We ran PBEsol on rhombohedral SnMgPb<sub>2</sub>Te<sub>4</sub> (space group R3m, No. 160) ((11-20)-plane biaxial strain: -1%) and found that its wavenumber of the lowest-lying optical phonon at the Brillouin zone centre (negative if imaginary) is 43.63 cm-1.
We ran SevenNet-0 (machine-learned potential) on hexagonal Ru<sub>7</sub>Nb (space group P-6m2, No. 187) and found that its wavenumber of the lowest-lying optical phonon at the Brillouin zone centre (negative if imaginary) is -34.45 cm-1.
When tetragonal RhLi<sub>4</sub>O<sub>4</sub> (space group I4/m, No. 87) is calculated with SevenNet-l3i5 (machine-learned potential), the wavenumber of the lowest-lying optical phonon at the Brillouin zone centre (negative if imaginary) is 205.3 cm-1.
When trigonal Al<sub>3</sub>InAs<sub>4</sub> (space group P3m1, No. 156) is calculated with rev-vdW-DF2, the wavenumber of the lowest-lying optical phonon at the Brillouin zone centre (negative if imaginary) is 43.01 cm-1.
We ran BLYP on rhombohedral IrKSe<sub>2</sub> (space group R-3m, No. 166) and found that its wavenumber of the lowest-lying optical phonon at the Brillouin zone centre (negative if imaginary) is 92.50 cm-1.
We ran r2SCAN on rhombohedral RhRbS<sub>2</sub> (space group R-3m, No. 166) and found that its wavenumber of the lowest-lying optical phonon at the Brillouin zone centre (negative if imaginary) is 82.64 cm-1, its mean phonon thermal conductivity κ<sub>ph</sub> at a temperature of 300 K is 9.746 W/m-K, its lattice thermal conductivity κ<sub>⊥</sub> (normal to c) at 300 K is 12.33 W/m-K, its lattice thermal conductivity in the c direction at 300 K is 4.573 W/m-K and its directionally averaged lattice thermal conductivity at 300 K without isotope scattering is 9.933 W/m-K.
We ran Stillinger-Weber (force field) on rhombohedral Zn<sub>2</sub>Hg<sub>2</sub>CdS<sub>5</sub> (space group R3m, No. 160) and found that its wavenumber of the lowest-lying optical phonon at the Brillouin zone centre (negative if imaginary) is 20.43 cm-1.
When monoclinic Ir<sub>3</sub>Ru<sub>2</sub>NiSc<sub>6</sub> (space group C2/m, No. 12) (under uniaxial strain of +3% in the [010] direction, other dimensions fixed) is calculated with PBEsol, the wavenumber of the lowest-lying optical phonon at the Brillouin zone centre (negative if imaginary) is 99.67 cm-1.